Computed values

CdZrO<sub>3</sub> [Pnma] / MACE-MPA-0 (machine-learned potential) / unit cell volume (Z = 4) 263.1 Å³
Ta3Zn [P4/nmm] / r2SCAN / unit cell volume (8 atoms) 137.7 Å³
Hg<sub>2</sub>ScIn<sub>3</sub>Sn<sub>2</sub>S<sub>12</sub> [C2/m] / r2SCAN+rVV10 / unit cell volume (80 atoms) 1876 Å³
WMoN<sub>2</sub> [Pmc2<sub>1</sub>] / WC / unit cell volume 80.23 Å³ / number of formula units Z 2